DFT results

compound; space group; case; method; remark; result
Ge–a-P2Si2O9 interface; -; -; dielectric-dependent PBE0; "a learned potential made the glass; this method failed its lab check"; computed insulator band gap 9.203 eV
Ti6NSe2; C2/m, No. 12; -; r2SCAN; -; "interband imaginary permittivity ε″ at 3 eV 14; interband imaginary permittivity ε″ at 5 eV 7.7"
CaYIrGa; Amm2, No. 38; -; r2SCAN; -; "Drude plasma frequency 3.52 eV; Fermi-surface rms average of v_F 4.17 ×10⁵ m/s; ρ_0λ product 17.4 ×10⁻¹⁶ Ω m²; ħω_p,min 3.37 eV; largest intraband plasma frequency 3.78 eV; ρλ along the most favorable axis 16.2 ×10⁻¹⁶ Ω m²"
NaPu2F7; R-3m, No. 166; -; r2SCAN; -; "energy above hull (E_hull) 61 meV/atom; E_coh per atom 5.26 eV per atom; theoretical density 6.78 g/cm3; ΔE_f with SOC -3.855 eV per atom"
CaSnS2; P4/mmm, No. 123; -; SevenNet-l3i5 (machine-learned potential); -; B_0 48 GPa
RbK2LiCl4; Cmcm, No. 63; -; HSE06; -; computed bandgap energy 6.36 eV
(110) Y5PtZn4 surface; P4/mmm, No. 123; 7.5 Å film; PBEsol; -; DOS within ~0.2 eV of E_F 0.933 states/eV per atom
LaCoS3; Pnma, No. 62; -; r2SCAN; -; "elastic tensor component C11 137 GPa; elastic tensor component C12 58.1 GPa; elastic tensor component C13 83.6 GPa; elastic tensor component C22 203 GPa; elastic tensor component C23 58.3 GPa; elastic tensor component C33 143 GPa"
Na4Sn3S8; C2/c, No. 15; Sn-119 Moessbauer spectrometry; r2SCAN; -; average isomer shift relative to CaSnO3 or SnO2 1.25 mm/s
chalcopyrite CuBSe2; I-42d; -; r2SCAN; -; "ε_inf 8.83; frequency of the lowest Γ-point optical mode 78 1/cm; top of the phonon spectrum at Γ with the LO–TO correction applied 594 1/cm; 1/ε_∞ − 1/ε_0 0.0122"
K2AgNbS4; Fddd, No. 70; mobile holes (h⁺); HSE06 + spin-orbit coupling; -; "(PF/τ)_max (300 K) 10 ×10¹⁰ W/(m K² s); (PF/τ)_max (600 K) 24 ×10¹⁰ W/(m K² s); (PF/τ)_max (900 K) 35 ×10¹⁰ W/(m K² s)"
Y2Zr2Rh; I4/mmm, No. 139; -; r2SCAN; the magnetic order is undecided; net magnetic moment μ 0.28 Bohr magnetons per atom
CaTiPt2In; I-4m2, No. 119; -; r2SCAN+SOC; -; DOS within ~0.2 eV of E_F 0.850 states/eV per atom
Sc5AsTe5; C2/m; -; phonons alone in r2SCAN, at 300 K; -; electron mean free path λ at 300 K (r2SCAN) 6.7 nm
CaMnTi2N4; Cmcm, No. 63; -; r2SCAN; -; "number of electrons in occupied 3d states per Mn atom 5.3; occupied Mn 3d band centre relative to E_F -3.31 eV; number of electrons in occupied 3d states per Ti atom 2.3; occupied Ti 3d band centre relative to E_F -3.72 eV; number of electrons in occupied 2p states per N atom 4.3; occupied N 2p band centre relative to E_F -4.40 eV"
Ba2CoGe2O7; P-421m, No. 113; at 600 K; r2SCAN+U; -; "3rd-order/2nd-order force ratio in percent for thermal displacements with classical statistics 24; four-phonon percentage of the total scattering rate of heat-carrying phonons 21; coherences' conductivity κ_C as a percentage of total lattice thermal conductivity 35"
Sr5Ga2As; I4/mcm, No. 140; -; r2SCAN; -; "number of electrons in occupied 4p states per As atom 4.9; occupied As 4p band centre relative to E_F -2.30 eV"
Zr2MoSi2; C2/m; -; HSE03; -; average volume per atom 17.4 Å^3/atom
Na2SrThO4; P2/m, No. 10; -; HSE06; -; "computed E_g (direct) 5.03 eV; computed E_g (with SOC) 4.66 eV; computed minimum vertical band gap in the presence of SOC 4.91 eV"
PtRu2(NH3)10Cl10; C2/m, No. 12; -; r2SCAN+rVV10; -; "modulus of the Ru atomic spin moment with SO coupling 0.66 Bohr magnetons; total spin magnetic moment with spin-orbit coupling 1.98 μB per formula unit"
AgSn2TeS3; R-3m; holes; HSE06 + spin-orbit coupling; -; "Seebeck coefficient at 900 K and a carrier concentration of 1e+18 cm⁻³ -79 uV/K; Seebeck coefficient at 900 K and a carrier concentration of 1e+19 cm⁻³ 86 uV/K; Seebeck coefficient at 900 K and a carrier concentration of 1e+20 cm⁻³ 292 uV/K; Seebeck coefficient at 900 K and a carrier concentration of 1e+21 cm⁻³ 111 uV/K"
C7H9N; Fdd2, No. 43; -; r2SCAN+rVV10; "has imaginary modes; without LO-TO splitting"; highest optical phonon frequency at Γ 3166 1/cm
HfZrCN; Pmn21, No. 31; -; PET-MAD-S 1.6 (machine-learned potential); -; formation energy per atom -1.11 eV per atom
MoRu; C2/m, No. 12; -; r2SCAN; -; "Re(ε) at 633 nm -3.8; optical dielectric constant (imaginary part, 633 nm) 42"